According to MACE-MPA-0+D3(BJ) (machine-learned potential), LaBiO₂S (I4mm, no. 107) has a formation enthalpy of -2.26 eV per atom.